| Crystal | Space group | Method | Magnetic moment [μB per atom] |
|---|---|---|---|
| SrPtRh$_{2}$O$_{6}$ | Cmmm, orthorhombic | r²SCAN | 0.15 |
| TiF$_{4}$ | I$\bar{4}$, tetragonal | r²SCAN | 0.00 |
| Ta$_{5}$BAs$_{3}$ | P6$_{3}$/mcm, hexagonal | PBE | 0.00 |
| Ti$_{5}$B$_{4}$N$_{3}$ | P$\bar{3}$m1, trigonal | PBE | 0.00 |
| PtF$_{4}$ | Fdd2, orthorhombic | r2SCAN+rVV10 | 0.00 |
| Th$_{3}$Ni$_{3}$As$_{4}$ | I$\bar{4}$3d, cubic | r2SCAN+rVV10 | 0.00 |
| CsGaS2-mC16 | C2/c | r2SCAN+rVV10 | 0.00 |
| LiY$_{2}$Ni$_{2}$ | P4/mbm, tetragonal | r2SCAN+rVV10 | 0.00 |
| TlLu(SeO$_{4}$)$_{2}$ | P$\bar{3}$m1, trigonal | r²SCAN | 0.00 |
| TlBa$_{2}$PaO$_{6}$ | P2$_{1}$/c, monoclinic | r²SCAN | 0.00 |
| SrMgSnS$_{4}$ | I$\bar{4}$, tetragonal | r²SCAN | 0.00 |
| LuNi$_{2}$Ge$_{2}$ | I4/mmm, tetragonal | r²SCAN | 0.00 |
| ReRuSiP | P21 | r²SCAN | 0.00 |
| Ra2FePdO6 | P2/c | r2SCAN+U | 0.00 |
| TlFeSe$_{2}$ | C2/m, monoclinic | r2SCAN+rVV10 | 0.00 |
| cubic perovskite RbSrF$_{3}$ | - | r²SCAN | 0.00 |
| TlBeF$_{3}$ | Pm$\bar{3}$m, cubic | PBE | 0.00 |
| CaCoN | P4$_{2}$/mmc, tetragonal | PBE | 0.00 |
| RbClO$_{3}$ | P2$_{1}$3, cubic | PBE | 0.00 |
| MnCr$_{2}$SbTe$_{2}$ | P$\bar{3}$m1, trigonal | r²SCAN | 2.00 |
| LaSbSe | I4/mmm, tetragonal | r2SCAN+rVV10 | 0.00 |
| AlTi2N3 | I4/mmm | r²SCAN | 0.00 |
| NHCl4 | P-1 | HSE06+D3 | 0.00 |
| ZrVO$_{3}$(PO$_{4}$) | P2$_{1}$/c, monoclinic | r²SCAN | 0.00 |